Computed values

WTaGe2Si2 (P4/mmm, #123)
functional: DFT (PBEsol)
unit cell volume: 87.53 Å³
number of formula units Z: 1

MgCu2 (P6/mmm, #191)
functional: DFT (PBE)
unit cell volume: 43.56 Å³
number of formula units Z: 1

BaAuSi2Ge (I4mm, #107)
functional: OFR2
unit cell volume: 210.2 Å³
number of formula units Z: 2

CaMg3Ni2H8 (P21, #4)
functional: DFT (r2SCAN)
unit cell volume: 284.8 Å³
number of formula units Z: 2
volume per atom: 10.17 Å³

TiNbO4 (Cmmm, #65)
functional: DFT (LDA)
unit cell volume (12 atoms): 128.5 Å³
volume per atom: 10.71 Å³

CsK2Cl3 (P-3m1, #164)
functional: DFT (LDA)
unit cell volume: 189.0 Å³
number of atoms in the cell: 6
volume per atom: 31.51 Å³

CsTlAg2Br4 (I222, #23)
functional: SOGGA
unit cell volume (Z = 2): 533.6 Å³

KF2 (R-3m, #166)
functional: optPBE-vdW
unit cell volume (hexagonal axes, Z = 6): 383.2 Å³
volume per atom: 21.29 Å³

CsNaHgTe2 (I-4m2, #119)
functional: DFT (r2SCAN)
unit cell volume: 366.1 Å³
number of formula units Z: 2

Mg4SiGeO8 (I-4, #82)
functional: SevenNet-0 (machine-learned potential)
unit cell volume: 339.4 Å³
number of formula units Z: 2

Pb6Se3S2 (C2/m, #12)
functional: PET-OMat-S (machine-learned potential)
unit cell volume (Z = 2): 659.9 Å³

InGa5N3As3 (Pmm2)
functional: MS1
unit cell volume: 208.3 Å³
number of formula units Z: 1

Be2(BO3)(OH)·H2O (P1, #1)
functional: r²SCAN+rVV10
unit cell volume (11 atoms): 88.77 Å³

Lu2Si2O7 (C2/m)
functional: r²SCAN+rVV10
unit cell volume (22 atoms): 275.4 Å³

TiNiCu4Al2 (Pmmm)
functional: SevenNet-0 (machine-learned potential)
remark: doubtful: it relaxed to a cell whose proportions differ from the given one's by over 8%
unit cell volume (Z = 1): 102.7 Å³

LiCa2InSi2 (Pnma, #62)
functional: DFT (r2SCAN)
unit cell volume (24 atoms): 526.8 Å³
volume per atom: 21.95 Å³

La5TaN6 (C2/m, #12)
functional: DFT (r2SCAN)
unit cell volume: 396.0 Å³
number of formula units Z: 2

cobalt(III) oxyhydroxide (CoO2H) (R-3m, #166)
functional: DFT (r2SCAN)
unit cell volume (hexagonal axes): 90.72 Å³
number of formula units Z: 3

Cs3NaCuSiAs3 (P-6, #174)
functional: r²SCAN+rVV10
unit cell volume (Z = 1): 277.8 Å³

Zr3Co (P-3m1, #164)
functional: DFT (r2SCAN)
unit cell volume: 166.2 Å³
number of formula units Z: 2
volume per atom: 20.78 Å³

Ge2HfTiO6 (Pmm2, #25)
functional: MACE-MPA-0 (machine-learned potential)
unit cell volume: 135.6 Å³
number of formula units Z: 1
volume per atom: 13.56 Å³

CuIrSiS4 (Imma, #74)
functional: SOGGA
unit cell volume (28 atoms): 451.5 Å³
volume per atom: 16.12 Å³

ScOs2Ga (Fm-3m)
functional: DFT (r2SCAN)
unit cell volume (16 atoms): 241.0 Å³
volume per atom: 15.06 Å³

BiInWSe5 (P3)
functional: r²SCAN+rVV10
unit cell volume (Z = 4): 814.7 Å³

Sb2AgTe4 (P3m1, #156)
functional: rev-vdW-DF2
unit cell volume: 220.4 Å³
number of atoms in the cell: 7
volume per atom: 31.49 Å³

Ag2HgSiSTe3 (Cm)
functional: DFT (PBEsol)
unit cell volume: 450.2 Å³
number of formula units Z: 2

RuNiAl2 (Fm-3m, #225)
functional: DFT (r2SCAN)
unit cell volume (Z = 4): 199.8 Å³
volume per atom: 12.49 Å³

HfZrTi2S4Se4 (C2/m, #12)
functional: vdW-DF2
unit cell volume (24 atoms): 594.6 Å³

CaHfNi2 (P4/mmm)
functional: PET-OMat-S (machine-learned potential)
unit cell volume: 72.32 Å³
number of atoms in the cell: 4

Mg16Cd7Sb2Te23 (P1, #1)
functional: HSEsol
unit cell volume: 1600 Å³
number of formula units Z: 1
volume per atom: 33.34 Å³

LaPd2Sb2 (P4/nmm, #129)
functional: DFT (r2SCAN)
unit cell volume: 229.7 Å³
number of formula units Z: 2

Ca2PI (R-3m)
functional: hybrid DFT (HSE06)
unit cell volume (hexagonal axes): 358.2 Å³
number of formula units Z: 3